Compound; Symmetry; Functional; Remark; Result
AlBNAs; P-6m2, #187; MACE-MPA-0+D3(BJ) (machine-learned potential); doubtful: it relaxed to a cell whose proportions differ from the given one's by over 8%; "unit cell volume 55.36 Å³; number of formula units Z 1"
WPtCu; P4/nmm, #129; PET-OMat-S (machine-learned potential); -; "unit cell volume (6 atoms) 86.98 Å³; volume per atom 14.50 Å³"
Mg2TiO4; I-42d, #122; rigid-ion Morse (force field); -; unit-cell volume (28 atoms) 357.1 Å³
RhSbO4; I41md, #109; r²SCAN; -; "volume of the conventional unit cell 268.1 Å³; number of atoms in the cell 24; volume per atom 11.17 Å³"